Crystal & Symmetry & Case & Method & Remark & Result \\
\hline
PdAs2 & C2/c & at 300 K & r2SCAN & - & κ$_{lat}$ (a axis) 16 W m-1 K-1; κ$_{ph}$ ∥ b 25 W m-1 K-1; κ$_{L}$ along c 29 W m-1 K-1 \\
CsDyMo2O8 & P2/c & at 300 K & r2SCAN & - & lattice heat conductivity 1.1 W m-1 K-1; monoisotopic lattice thermal conductivity 1.1 W m-1 K-1; lattice thermal conductivity at a crystallite size of 100 nm 1.1 W m-1 K-1; lattice component of thermal diffusivity 0.58 mm²/s; C$_{V}$ 1.96 MJ/(m³ K); heat-capacity-weighted relative anharmonic linewidth (% of phonon frequency) 3.6 \\
BaGaAlS$_{4}$ & P4/nbm & evaluated at temperature T = 300 K & r2SCAN+rVV10 & - & κ$_{lat}$ (a axis) 2.7 W m-1 K-1; κ$_{ph}$ ∥ b 2.7 W m-1 K-1; κ$_{L}$ along c 8.1 W m-1 K-1 \\
Ac$_{2}$BiIrO$_{8}$ & P$\bar{1}$ & evaluated at temperature T = 600 K & r2SCAN & - & lattice heat conductivity 3.1 W m-1 K-1; monoisotopic lattice thermal conductivity 3.1 W m-1 K-1; lattice thermal conductivity at a crystallite size of 100 nm 2.4 W m-1 K-1; lattice component of thermal diffusivity 1.3 mm²/s; C$_{V}$ 2.39 MJ/(m³ K); heat-capacity-weighted relative anharmonic linewidth (% of phonon frequency) 3.4 \\
Tl$_{3}$Sc$_{3}$PaS$_{8}$ & R$\bar{3}$m & evaluated at temperature T = 300 K & r2SCAN+rVV10 & - & κ$_{lat}$ (a axis) 1.6 W m-1 K-1; κ$_{ph}$ ∥ b 1.6 W m-1 K-1; κ$_{L}$ along c 0.64 W m-1 K-1 \\
Th3As4 & I-43d & at 600 K & r2SCAN+rVV10 & - & lattice heat conductivity 1.9 W m-1 K-1; monoisotopic lattice thermal conductivity 1.9 W m-1 K-1; lattice thermal conductivity at a crystallite size of 100 nm 1.5 W m-1 K-1; lattice component of thermal diffusivity 1.1 mm²/s; C$_{V}$ 1.65 MJ/(m³ K); heat-capacity-weighted relative anharmonic linewidth (% of phonon frequency) 1.4 \\
La2O3 & R-3c & at 600 K & r2SCAN & - & κ$_{lat}$ (a axis) 3.0 W m-1 K-1; κ$_{ph}$ ∥ b 3.0 W m-1 K-1; κ$_{L}$ along c 2.4 W m-1 K-1 \\
La4Bi2O9 & P1 & at 300 K & r2SCAN & - & lattice heat conductivity 1.3 W m-1 K-1; monoisotopic lattice thermal conductivity 1.3 W m-1 K-1; lattice thermal conductivity at a crystallite size of 100 nm 1.1 W m-1 K-1; lattice component of thermal diffusivity 0.74 mm²/s; C$_{V}$ 1.79 MJ/(m³ K); heat-capacity-weighted relative anharmonic linewidth (% of phonon frequency) 5.5 \\
Cu$_{2}$ZnSiS$_{4}$ & Pc & evaluated at temperature T = 300 K & r2SCAN & - & κ$_{lat}$ (a axis) 6.7 W m-1 K-1; κ$_{ph}$ ∥ b 5.7 W m-1 K-1; κ$_{L}$ along c 6.2 W m-1 K-1 \\
Mn$_{2}$Pd$_{3}$O$_{8}$ & C2/m & evaluated at temperature T = 300 K & r2SCAN+U & - & κ$_{lat}$ (a axis) 10 W m-1 K-1; κ$_{ph}$ ∥ b 19 W m-1 K-1; κ$_{L}$ along c 21 W m-1 K-1 \\
CuInSnS$_{4}$ thiospinel & Imma & evaluated at temperature T = 300 K & r2SCAN & - & κ$_{lat}$ (a axis) 4.5 W m-1 K-1; κ$_{ph}$ ∥ b 3.2 W m-1 K-1; κ$_{L}$ along c 4.1 W m-1 K-1 \\
Tm$_{2}$Cu(SO$_{4}$)$_{2}$(TeO$_{3}$)$_{2}$ & P$\bar{1}$ & evaluated at temperature T = 600 K & r2SCAN & - & lattice heat conductivity 1.3 W m-1 K-1; monoisotopic lattice thermal conductivity 1.3 W m-1 K-1; lattice thermal conductivity at a crystallite size of 100 nm 1.2 W m-1 K-1; lattice component of thermal diffusivity 0.44 mm²/s; C$_{V}$ 2.83 MJ/(m³ K); heat-capacity-weighted relative anharmonic linewidth (% of phonon frequency) 6.0 \\
AgBSe$_{2}$ & P$\bar{1}$ & evaluated at temperature T = 300 K & r2SCAN+rVV10 & - & lattice heat conductivity 0.74 W m-1 K-1; monoisotopic lattice thermal conductivity 0.75 W m-1 K-1; lattice thermal conductivity at a crystallite size of 100 nm 0.59 W m-1 K-1; lattice component of thermal diffusivity 0.50 mm²/s; C$_{V}$ 1.48 MJ/(m³ K); heat-capacity-weighted relative anharmonic linewidth (% of phonon frequency) 6.0 \\
Sr$_{4}$CaTe$_{5}$ & I4/mmm & evaluated at temperature T = 300 K & r2SCAN+rVV10 & - & κ$_{lat}$ (a axis) 8.3 W m-1 K-1; κ$_{ph}$ ∥ b 8.3 W m-1 K-1; κ$_{L}$ along c 5.5 W m-1 K-1 \\
Cu$_{2}$(AsO$_{4}$)Cl & P2$_{1}$/m & evaluated at temperature T = 600 K & r2SCAN & - & lattice heat conductivity 1.7 W m-1 K-1; monoisotopic lattice thermal conductivity 1.7 W m-1 K-1; lattice thermal conductivity at a crystallite size of 100 nm 1.5 W m-1 K-1; lattice component of thermal diffusivity 0.63 mm²/s; C$_{V}$ 2.74 MJ/(m³ K); heat-capacity-weighted relative anharmonic linewidth (% of phonon frequency) 7.8 \\
CuBSeS & Cc & evaluated at temperature T = 300 K & r2SCAN & - & κ$_{lat}$ (a axis) 8.0 W m-1 K-1; κ$_{ph}$ ∥ b 7.0 W m-1 K-1; κ$_{L}$ along c 8.8 W m-1 K-1 \\
KScS2 & R-3m & at 600 K & r2SCAN & - & lattice heat conductivity 2.9 W m-1 K-1; monoisotopic lattice thermal conductivity 2.9 W m-1 K-1; lattice thermal conductivity at a crystallite size of 100 nm 2.5 W m-1 K-1; lattice component of thermal diffusivity 1.6 mm²/s; C$_{V}$ 1.76 MJ/(m³ K); heat-capacity-weighted relative anharmonic linewidth (% of phonon frequency) 3.4 \\
K$_{3}$Y(BO$_{3}$)$_{2}$ & Pnnm & evaluated at temperature T = 300 K & r2SCAN & - & lattice heat conductivity 1.1 W m-1 K-1; monoisotopic lattice thermal conductivity 1.1 W m-1 K-1; C$_{V}$ 2.04 MJ/(m³ K) \\
fergusonite YbNbO$_{4}$ & - & evaluated at temperature T = 600 K & r2SCAN & - & lattice heat conductivity 2.9 W m-1 K-1; monoisotopic lattice thermal conductivity 2.9 W m-1 K-1; lattice thermal conductivity at a crystallite size of 100 nm 2.5 W m-1 K-1; lattice component of thermal diffusivity 0.91 mm²/s; C$_{V}$ 3.21 MJ/(m³ K); heat-capacity-weighted relative anharmonic linewidth (% of phonon frequency) 5.0 \\
Zr5Ge3 & P63/mcm & at 600 K & r2SCAN & metallic, and in good metals electrons carry most of the heat; by r2SCAN, their part is 17 W/(m K) at 300 K; the lattice part leaves out scattering by electrons, so may be too high & lattice heat conductivity 6.0 W m-1 K-1; monoisotopic lattice thermal conductivity 6.4 W m-1 K-1; lattice thermal conductivity at a crystallite size of 100 nm 4.5 W m-1 K-1; lattice component of thermal diffusivity 2.9 mm²/s; C$_{V}$ 2.05 MJ/(m³ K); heat-capacity-weighted relative anharmonic linewidth (% of phonon frequency) 0.70 \\
Ga$_{5}$As$_{3}$Se$_{3}$ & Pmm2 & evaluated at temperature T = 600 K & r2SCAN+rVV10 & - & lattice heat conductivity 4.4 W m-1 K-1; monoisotopic lattice thermal conductivity 4.5 W m-1 K-1; lattice thermal conductivity at a crystallite size of 100 nm 3.0 W m-1 K-1; lattice component of thermal diffusivity 2.6 mm²/s; C$_{V}$ 1.72 MJ/(m³ K); heat-capacity-weighted relative anharmonic linewidth (% of phonon frequency) 1.8 \\
CuInF$_{6}$ & R$\bar{3}$ & evaluated at temperature T = 300 K & r2SCAN & - & κ$_{lat}$ (a axis) 6.3 W m-1 K-1; κ$_{ph}$ ∥ b 6.3 W m-1 K-1; κ$_{L}$ along c 9.0 W m-1 K-1 \\
SrCaCdP$_{2}$ & Cmc2$_{1}$ & evaluated at temperature T = 300 K & r2SCAN+rVV10 & - & lattice heat conductivity 2.7 W m-1 K-1; monoisotopic lattice thermal conductivity 2.7 W m-1 K-1; lattice thermal conductivity at a crystallite size of 100 nm 1.8 W m-1 K-1; lattice component of thermal diffusivity 1.7 mm²/s; C$_{V}$ 1.57 MJ/(m³ K); heat-capacity-weighted relative anharmonic linewidth (% of phonon frequency) 2.1 \\
YAlSe$_{3}$ & Cmc2$_{1}$ & evaluated at temperature T = 300 K & r2SCAN+rVV10 & - & lattice heat conductivity 3.9 W m-1 K-1; monoisotopic lattice thermal conductivity 3.9 W m-1 K-1; lattice thermal conductivity at a crystallite size of 100 nm 2.4 W m-1 K-1; lattice component of thermal diffusivity 2.8 mm²/s; C$_{V}$ 1.41 MJ/(m³ K); heat-capacity-weighted relative anharmonic linewidth (% of phonon frequency) 1.5 \\